First-principles data

Calculations on Pb2SeCTe5 [P3m1] with optB88-vdW yield a conventional cell volume (Z = 1) of 279.4 Å³.
Calculations on Na$_{3}$SnBi$_{2}$ [P4/mmm] with r2SCAN+rVV10 yield a conventional cell volume (Z = 1) of 162.2 Å³.
Calculations on Fe$_{8}$O$_{9}$(OH)$_{6}$ [C2] with r2SCAN+U+rVV10 yield a conventional cell volume of 524.9 Å³, a number of atoms in the cell of 58 and a volume per atom of 9.050 Å³.
Calculations on yttrium mononitride [P6$_{3}$/mmc] with PET-OMAD-S (machine-learned potential) yield a conventional cell volume (Z = 2) of 66.95 Å³.
With r2SCAN+D3(BJ), we obtain for C$_{10}$H$_{34}$N$_{4}$Na$_{2}$O$_{22}$P$_{4}$ [P$\bar{1}$] a conventional cell volume of 657.8 Å³ and a number of atoms in the cell of 76.
Calculations on Zn$_{2}$Cu$_{3}$NiSe$_{8}$ [Imm2] with GGA-PBEsol yield a conventional cell volume (Z = 2) of 534.5 Å³.
With GGA-PBEsol, we obtain for TiGe2 [I4/mmm] a conventional cell volume (Z = 2) of 100.3 Å³.
With r²SCAN, we obtain for calcium bromide chloride [Pca2$_{1}$] a conventional cell volume of 337.2 Å³ and a number of formula units Z of 4.
Calculations on V$_{3}$Zn$_{6}$Al$_{2}$Ga [C2/m] with HISS yield a conventional cell volume of 329.1 Å³, a number of atoms in the cell of 24 and a volume per atom of 13.71 Å³.
Calculations on cubic PTO with GGA-PBEsol yield a conventional cell volume (Z = 1) of 60.46 Å³.
Calculations on TiTaMoAl [P4mm] with r²SCAN yield a conventional cell volume of 65.49 Å³, a number of formula units Z of 1 and a volume per atom of 16.37 Å³.
Calculations on LaPt2B [P6222] with r2SCAN+rVV10 yield a conventional cell volume (12 atoms) of 210.1 Å³ and a volume per atom of 17.51 Å³.
Calculations on ZrW2C2 [Immm] with AM05 yield a conventional cell volume (Z = 2) of 130.8 Å³.
With r²SCAN, we obtain for VCu2Zn [I4/mmm] a conventional cell volume (16 atoms) of 201.4 Å³ and a volume per atom of 12.59 Å³.
With GGA-PBEsol, we obtain for Sc2AlGaO6 [R3] a conventional cell volume (hexagonal axes) of 310.7 Å³, a number of formula units Z of 3 and a volume per atom of 10.36 Å³.
Calculations on Y$_{2}$SbTe [R$\bar{3}$m] with PET-OMat-S (machine-learned potential) yield a conventional cell volume (hexagonal axes, Z = 3) of 356.7 Å³.
Calculations on Ga2NAs [P3m1] with MACE-MPA-0+D3(BJ) (machine-learned potential) yield a conventional cell volume of 133.6 Å³, a number of formula units Z of 2 and a volume per atom of 16.70 Å³.
With r²SCAN, we obtain for HfPd$_{5}$Ge [P4/mmm] a conventional cell volume (7 atoms) of 112.1 Å³.
Calculations on Pd$_{4}$CuGaP [P4/mmm] with r²SCAN yield a conventional cell volume (Z = 1) of 100.6 Å³.
With r²SCAN, we obtain for Li2RaGeSe4 [I-42m] a conventional cell volume (Z = 2) of 429.6 Å³.
With GGA-PBEsol, we obtain for ordered ZnS$_{0.5}$Se$_{0.5}$ [I$\bar{4}$2d] a conventional cell volume (16 atoms) of 331.5 Å³.
Calculations on rhombohedral molybdenum disulphide with GFN1-xTB (tight binding) (remark: doubtful: it relaxed to a cell whose proportions differ from the given one's by over 8%) yield a conventional cell volume (hexagonal axes) of 160.1 Å³ and a number of atoms in the cell of 9.
With MACE-MPA-0+D3(BJ) (machine-learned potential), we obtain for ferroelectric orthorhombic zirconium dioxide a conventional cell volume (12 atoms) of 139.4 Å³ and a volume per atom of 11.62 Å³.
Calculations on Mo4AlSiN2 [P-6m2] with GGA-PBEsol yield a conventional cell volume of 98.84 Å³ and a number of formula units Z of 1.